Crystal & Symmetry & Method & Result \\
\hline
orthorhombic Eu1 Sc1 Zn4 & No. 47 & DFT-HSE06 & cell volume V 121.0 Å³; number of formula units Z 1 \\
K6OSe2 & P-3m1 & LAK & conventional cell volume (9 atoms) 257.6 Å³ \\
tetragonal La2 Nb1 Ru6 Ta3 & No. 107 & BEEF-vdW & unit cell volume 439.9 Å³; number of formula units Z 2 \\
Hf3MoC2Si2 & P3m1 & r2SCAN+rVV10 & unit cell volume (8 atoms) 116.7 Å³ \\
Cd6ZrO8 & Fm-3m & DFT-PBEsol & volume of the unit cell 827.8 Å³; number of formula units Z 4 \\
monoclinic Lu2 O6 Pb1 Ti1 & No. 11 & DFT-r2SCAN & unit cell volume (Z = 2) 292.2 Å³ \\
Ag4SrP2 & R-3m & MACE-MPA-0 (machine-learned potential) & conventional cell volume (hexagonal axes, Z = 3) 423.4 Å³ \\
Na2Mo3Se4 & P-1 & DFT-r2SCAN & conventional cell volume (Z = 2) 380.3 Å³; volume per atom 21.13 Å³ \\
rhombohedral Mg1 Sb2 Zr1 & No. 166 & DFT-PBE & volume of the conventional unit cell (hexagonal axes, Z = 3) 315.3 Å³; volume per atom 26.27 Å³ \\
SiGe3N4O2 & P1 & r2SCAN+D3(BJ)-ATM & cell volume V 126.1 Å³; number of formula units Z 1 \\
tetragonal Al14 Ca12 O33 & No. 82 & LAK & unit cell volume (Z = 2) 1729 Å³ \\
NaZnAs & P4/nmm & DFT-PBEsol & unit cell volume 119.6 Å³; number of atoms in the cell 6; volume per atom 19.93 Å³ \\
monoclinic P1 Pb1 Te3 & No. 14 & PET-OMat-S (machine-learned potential) & unit cell volume 664.2 Å³; number of atoms in the cell 20 \\
orthorhombic As2 Sr3 & No. 43 & DFT-PBEsol & cell volume (40 atoms) 1427 Å³ \\
trigonal Mo1 S3 Ta1 Te1 & No. 156 & rev-vdW-DF2 & conventional cell volume (Z = 1) 121.2 Å³; volume per atom 20.20 Å³ \\
trigonal Ba3 N8 O6 P6 & No. 147 & DFT-r2SCAN & cell volume V 302.0 Å³; number of atoms in the cell 23 \\
monoclinic Ag2 Sr1 & No. 12 & DFT-r2SCAN & volume of the conventional unit cell (12 atoms) 306.5 Å³ \\
tetragonal Na2 Nb1 O4 Tl1 & No. 121 & DFT-HSE06 & unit cell volume 271.2 Å³; number of atoms in the cell 16 \\
tetragonal Hf2 Mg1 Pd9 & No. 123 & DFT-r2SCAN & unit cell volume 187.4 Å³; number of formula units Z 1 \\
GaAu & P4/nmm & DFT-PBEsol & volume of the unit cell (4 atoms) 68.06 Å³; volume per atom 17.02 Å³ \\
tetragonal O4 Ti1 Zr1 & No. 115 & SevenNet-0 (machine-learned potential) & volume of the conventional unit cell 65.32 Å³; number of formula units Z 1; volume per atom 10.89 Å³ \\
tetragonal Ba1 O6 Ta4 & No. 123 & WC & unit cell volume (Z = 1) 141.8 Å³ \\
cubic Cu1 In1 Pd1 Ti1 & No. 216 & DFT-PBEsol & unit cell volume 246.7 Å³; number of atoms in the cell 16 \\
orthorhombic Al4 Ga2 Lu1 P7 & No. 44 & DFT-r2SCAN & unit-cell volume 603.1 Å³; number of atoms in the cell 28; volume per atom 21.54 Å³ \\
SrGa2Te4 & Cccm & r2SCAN+rVV10 & volume of the unit cell (28 atoms) 918.7 Å³ \\
Mg1 O1 & - & MACE-MPA-0 (machine-learned potential) & unit cell volume (8 atoms) 77.12 Å³; volume per atom 9.640 Å³ \\
rhombohedral Al2 Ga1 N4 Sc1 & No. 160 & DFT-PBEsol & volume of the unit cell (hexagonal axes, 24 atoms) 278.7 Å³; volume per atom 11.61 Å³ \\
rhombohedral Ga1 O6 Sc3 & No. 146 & SevenNet-l3i5 (machine-learned potential) & unit cell volume (hexagonal axes, 30 atoms) 344.1 Å³ \\
tetragonal Au1 In1 Mg2 S4 & No. 121 & DFT-r2SCAN & volume of the unit cell 373.8 Å³; number of atoms in the cell 16; volume per atom 23.36 Å³ \\
tetragonal Ag1 Au4 Sb3 Sr2 & No. 115 & r2SCAN+rVV10 & unit cell volume (Z = 1) 243.5 Å³; volume per atom 24.35 Å³ \\
tetragonal Zn$_3$P$_2$ & - & r2SCAN+rVV10 & cell volume 722.0 Å³; number of atoms in the cell 40 \\
Zr5TiZn2In4 & I4/mmm & DFT-r2SCAN & conventional cell volume 485.5 Å³; number of atoms in the cell 24; volume per atom 20.23 Å³ \\